Calculated properties

With DFT (r2SCAN), we obtain for LuCoGa (Pnma, orthorhombic) a cell volume (Z = 4) of 196.6 Å³.
Calculations on Th2Nb2C3 (C2/m) with DFT (r2SCAN) yield a cell volume (Z = 2) of 240.2 Å³.
Calculations on HfSnSi2O8 (I-4, tetragonal) with DFT (r2SCAN) yield a cell volume (24 atoms) of 232.7 Å³.
Calculations on TiVSi4 (P2/c, monoclinic) with DFT (PBE) yield a cell volume (Z = 2) of 161.4 Å³ and a volume per atom of 13.45 Å³.